orthorhombic SiHF3 (space group No. 36), at 4.5 GPa by HSE06+D3 -> softest optical mode frequency at q = 0 (negative if unstable) 72.68 cm-1
monoclinic lithium cobalt oxide (LiCo2O4) (space group No. 10) by r²SCAN+U shifted to the HSE06 gap -> n(0) 2.49, high-frequency dielectric constant 6.20, 589 nm refractive index 2.72, zero-frequency electronic birefringence Δn(0) 0.453, birefringence Δn at 589 nm 0.581, energy at which direct absorption first reaches 1 per micrometre 2.51 eV
monoclinic magnesium niobium oxide (Mg3Nb2O8) (space group No. 12) by BSE on r²SCAN -> linear dichroism in O K-edge XAS 2.10 Mb, E_CBM − E_peak for the first O K-edge XANES peak (BSE) 1.1 eV
hexagonal cesium americium selenide (CsAmSe2) (space group No. 194) by HSE -> theoretical direct gap E_g^dir 1.60 eV